Simulation summary

When MoZn9 (P-3m1, trigonal) is calculated with a learned potential, Reuss's bound at 300 K, on a structure that the potential relaxed and DFT didn't, the MLIP-predicted bulk modulus (Reuss average) at 300 K is 92 GPa.
We ran DFT (r2SCAN) on Mn4Ni3Cu3Ge2 (P-6m2, hexagonal) and found that its E_form is -0.22 eV/atom.